DFT results

| Crystal | Space group | Functional | Remark | Result |
|---|---|---|---|---|
| PbCoGeO4 | P63 | r²SCAN+U | the magnetic order is undecided | total magnetization 0.00 μB per formula unit |
| Ti4C2N | C2/m | DFT-r2SCAN | - | total magnetic moment per formula unit 0.00 μB |
| VZn3SiN5 | P2_1 | DFT-r2SCAN | - | magnetic moment 0.00 μB per formula unit |
| bismuth titanate | I-43d | r²SCAN+U | - | net moment m per formula unit 0.00 μB |
| NaBa6In2O6 | I4/mmm | DFT-r2SCAN | - | net moment m per formula unit 0.00 μB |
| Mo3LiTe3 | P6_3/m | DFT-r2SCAN | - | magnetic moment per formula unit 0.00 μB |
| Pa3LaO9 | P3m1 | DFT-r2SCAN | - | net magnetic moment 0.00 μB/formula unit |
| GaInNiO4 | C2/c | r²SCAN+U | - | magnetic moment 0.00 μB per formula unit |
| CuAu-ordered GaInP2 | - | DFT-HSE06 | - | net moment m per formula unit 0.00 μB |
| TiVSi | P-62m | DFT-PBEsol | - | magnetic moment per formula unit 0.47 μB |
| SnMn3N | R-3m | DFT (LDA) | - | magnetic moment 0.00 μB per formula unit |
| AlAg2Co3 | C2/m | DFT-PBEsol | another spin order may be lower | total spin moment per formula unit 4.58 μB |
| Ge3P4 | P-43m | DFT-r2SCAN | - | total spin moment 0.00 μB/formula unit |
| rhombohedral lanthanum ferrite | - | DFT-HSE06 | other calculations of this phase find no net moment | net magnetic moment 5.0 μB per formula unit |
| PbBi2NiO6 | R3 | PBEsol+U | other calculations of this phase find no net moment | total spin moment per formula unit 2.0 μB |
| Al3Fe4 | I4/mmm | DFT-r2SCAN | other calculations of this phase find no net moment | net moment m per formula unit 9.34 μB |